DFT results

## Au7Pb (Fm-3m)
PET-OMat-S (machine-learned potential) results
polycrystalline shear modulus in the Voigt-Reuss-Hill approximation: 1.81 GPa
Young's modulus (Voigt–Reuss–Hill average): 5.39 GPa
elastic stiffness constant C11: 105.6 GPa
elastic stiffness constant C12: 104.4 GPa
elastic stiffness constant C44: 3.63 GPa
νH: 0.491

## CaAl2Si2-type BaMg2As2 (11-20) surface (P-3m1, trigonal), film thickness 11.2 Å
DFT-HSE06 results
conduction band minimum below the vacuum level: 2.66 eV

## Er2Y5Pd2Te2 (Imm2, orthorhombic)
DFT-r2SCAN results
r.m.s. amplitude of vibration of palladium parallel to the a axis at 298 K: 0.092 Å
r.m.s. amplitude of vibration of palladium parallel to the b axis at 298 K: 0.111 Å
u_rms of Pd along c at 298 K: 0.150 Å
r.m.s. amplitude of vibration of tellurium parallel to the a axis at 298 K: 0.090 Å
r.m.s. amplitude of vibration of tellurium parallel to the b axis at 298 K: 0.087 Å
u_rms of Te along c at 298 K: 0.095 Å

## Ba2MgAu4Si3 (P-4m2, tetragonal)
DFT-r2SCAN results
remark: metallic, and in good metals electrons carry most of the heat
B/G: 2.28
longitudinal sound velocity vL: 3.73 km/s
speed of sound (transverse waves): 1.96 km/s
average speed of sound: 2.19 km/s
Debye temperature TD: 233 K
minimal lattice thermal conductivity (k_min): 0.54 W/m-K

## film of a-Zn0.6Zr0.4O1.4 on 4H-SiC
dielectric-dependent PBE0 results
remark: a learned potential made the glass
calculated energy gap of the insulator: 4.584 eV

## MoN(11-20) [P6_3mc] grown on HfB2(11-20) [P6/mmm]
r²SCAN+rVV10 results
ideal work of separation: 3.78 J m-2
shortest nearest-neighbour distance across the interface: 1.51 Å
work function of MoN minus that of HfB2: -0.27 eV

## 1T-vanadium disulfide (P-3m1, trigonal)
r²SCAN+rVV10 results
net spin moment: 0.33 μ_B/atom

## Rb3TiCl6 (P-1, triclinic)
r²SCAN+U+rVV10 results
net spin moment: 0.10 μ_B/atom

## Ag3Sn2Ge3P6 (I-43m, cubic)
GW (G₀W₀@r²SCAN) results
calculated electronic band gap: 0.57 eV

## MgBeZn4Te6 (P3m1, trigonal)
DFT-PBEsol results
reciprocal of the direction-averaged inverse hole effective mass: 0.263 m₀
polycrystalline shear modulus in the Voigt-Reuss-Hill approximation: 22.00 GPa
Young's modulus (Voigt–Reuss–Hill average): 57.34 GPa
elastic stiffness constant C11: 82.11 GPa
elastic stiffness constant C12: 32.87 GPa

## SrCuAsSe3 (P2_1/m, monoclinic)
DFT-r2SCAN results
bulk modulus −V(∂P/∂V): 42.9 GPa

## Fr4CmO4 (C2/m, monoclinic)
r²SCAN+rVV10 results
E_hull: 0.0 meV atom⁻¹
D_calc: 8.60 g/cm³
M_tot: 0.00 μB per formula unit
energy of formation including the spin-orbit interaction: -1.877 eV atom⁻¹

## ScHfRhCu (F-43m, cubic)
DFT-r2SCAN results
calculated Eg (with SOC): 0.00 eV

## ScNbSb (Pnma, orthorhombic)
DFT-r2SCAN results
bare intraband plasma frequency ħω_p: 2.81 eV
smallest principal value of unscreened ħω_p: 2.22 eV
lowest bulk plasmon energy: 17.21 eV
solar absorptance αs (opaque): 49 %
light transmittance τv of a 10 nm layer: 26 %
hyperbolic window width: 0.00 eV

## Ba2SnO4(001) [I4/mmm] grown on CaZn2As2(0001) [P-3m1]
r²SCAN+rVV10 results
ideal work of separation: 0.763 J m-2
shortest nearest-neighbour distance across the interface: 1.87 Å
interface dipole Δ: -2.50 eV

## CuTeF6 (C2/c, monoclinic)
DFT-r2SCAN results
net spin moment: 0.00 μ_B/atom